Calculated properties

## olivine Mg2O4Si
r2SCAN results
unit-cell volume (28 atoms): 289.2 Å³

## tetragonal Ti6IrCu intermetallic [P4mm]
r2SCAN results
cell volume (8 atoms): 127.0 Å³

## Zr3Co4Ge4 [Immm]
r2SCAN results
cell volume V (22 atoms): 325.0 Å³

## trigonal PtSe3TaTe [P3m1]
r²SCAN+D3(BJ) results
cell volume (6 atoms): 140.3 Å³
volume per atom: 23.39 Å³

## monoclinic Bi2SSb2SeTe4 [Cm]
rVV10 results
unit cell volume (20 atoms): 647.4 Å³

## Li3Ba2USe6 [C2/m]
r²SCAN+rVV10 results
unit cell volume: 661.7 Å³
number of atoms in the cell: 24

## cubic Ag8O3S [F-43m]
SevenNet-l3i5 (machine-learned potential) results
unit cell volume: 1009 Å³
number of formula units Z: 4

## ScNiRh2B2 [Cccm]
HSE06 results
cell volume V: 282.2 Å³
number of atoms in the cell: 24
volume per atom: 11.76 Å³

## Mo2PtNiSi4 [Pm]
PBEsol results
unit-cell volume (8 atoms): 111.6 Å³

## orthorhombic AlBN2 [Amm2]
rVV10 results
volume of the unit cell (24 atoms): 269.0 Å³
volume per atom: 11.21 Å³

## zinc-blende GaAs [F-43m]
RPBE+SOC results
unit cell volume (Z = 4): 196.1 Å³

## tetragonal Ti4Pd intermetallic [I4/mmm]
r2SCAN results
cell volume V: 165.3 Å³
number of atoms in the cell: 10

## monoclinic Li3NdTm2Se6 (lithium neodymium thulium selenide) [C2/m]
r2SCAN results
conventional cell volume: 559.0 Å³
number of atoms in the cell: 24

## orthorhombic Lu2TiO5 (lutetium titanium oxide) [Cmcm]
HSE06 results
conventional cell volume (Z = 4): 444.7 Å³

## monoclinic Al2GaInMn2Se2Te6 [Pm]
r²SCAN+rVV10 results
unit cell volume (14 atoms): 422.9 Å³
volume per atom: 30.21 Å³

## Al5P3BiSb [R3m]
r2SCAN results
unit cell volume (hexagonal axes, Z = 3): 727.8 Å³
volume per atom: 24.26 Å³